DFT results

Cu2SO4 (copper(I) sulfate) (Fddd) | rVV10 | conventional cell volume: 723.7 Å³ | number of formula units Z: 8 | volume per atom: 12.92 Å³
CsBrO3 (R3m) | r2SCAN0 | conventional cell volume (hexagonal axes, Z = 3): 297.9 Å³
GaSnBi2 (P4/mmm) | r2SCAN+rVV10 | conventional cell volume: 110.3 Å³ | number of formula units Z: 1
WPd12 (Im-3) | r²SCAN | conventional cell volume: 402.9 Å³ | number of atoms in the cell: 26 | volume per atom: 15.50 Å³